DFT results

Calculations on rock-salt SrTe [Fm-3m] with PET-OMat-S (machine-learned potential) yield a unit cell volume of 304.3 Å³ and a number of atoms in the cell of 8.
With SevenNet-0 (machine-learned potential), we obtain for tetragonal YScN<sub>2</sub> [I4<sub>1</sub>/amd] a unit cell volume of 211.4 Å³, a number of formula units Z of 4 and a volume per atom of 13.21 Å³.